{"formula": "NaUO3Cl", "sg": "P2_1/m", "xc": "r2SCAN+rVV10 shifted to the HSE06 gap", "refractive index at long wavelengths": 1.89, "electronic permittivity": 3.57, "refractive index at 589 nm": 1.95, "birefringence at long wavelengths": 0.115, "birefringence at 589 nm": 0.138, "Abbe number": 20}
{"formula": "BiCu2RuO6", "sg": "C2/c", "xc": "r2SCAN+U", "magnetisation [T]": 0.091}
{"formula": "wilkmanite (Ni3Se4)", "sg": "C2/m", "case": "(001) surface, 5.3 Å film", "xc": "GGA-PBEsol", "work function [eV]": 5.18}
{"formula": "LiCoS2", "sg": "P-3m1", "xc": "r²SCAN", "nearest neighbours (Co–S) [Å]": 2.28, "nearest neighbours (Li–S) [Å]": 2.58}
{"formula": "film of cubic SiGe(110) on tetragonal Ga2AsP(100) [zincblende (110)], lattice match 3", "xc": "r2SCAN+rVV10", "remark": "this method missed its lab check", "valence offset (film less substrate) [eV]": 0.46, "conduction offset (film less substrate) [eV]": -0.25}
{"formula": "Ni12AlP3", "sg": "P4/mmm", "case": "at p = 12 GPa", "xc": "GGA-PBEsol", "volume [Å³ per atom]": 9.9}
{"formula": "La2Nd2O4Se3", "sg": "Amm2", "xc": "r2SCAN shifted to the HSE06 gap", "refractive index at long wavelengths": 2.63, "electronic permittivity": 6.93, "refractive index at 589 nm": 3.23, "birefringence at long wavelengths": 1.011, "birefringence at 589 nm": 2.191, "onset of direct absorption at 1 per μm [eV]": 2.29}
{"formula": "Na[B(OH)3][B3O3F2(OH)2]", "sg": "P-1", "xc": "r²SCAN", "energy above hull [meV/atom]": 0.0, "cohesive energy [eV/atom]": 5.21, "density [g/cm³]": 1.97}